Simulation summary

Formula & Symmetry & System & Theory & Result \\
\hline
MnCa$_2$O$_4$ & Pbam, #55 & - & r2SCAN+U & formation enthalpy -2.74 eV per atom \\
Ti$_2$PbO$_6$ & C2/m, #12 & Vac$_\text{O}^{0}$ center, Wyckoff 4i, x = 0.02, y = 0, z = 0.69, oxygen-rich growth & r²SCAN & E$_f$ 1.27 eV \\
PtNi$_8$Co$_6$ & R$\bar{3}$, #148 & - & r²SCAN & magnetic moment per atom 1.17 μB per atom \\
Mo$_2$CaO$_7$ & P2$_1$, #4 & - & r²SCAN & wavenumber shift per unit pressure of the highest-lying mode 1.3 cm-1/GPa; mode Grüneisen parameter γ of the highest optical phonon 0.03; bulk modulus B 22 GPa \\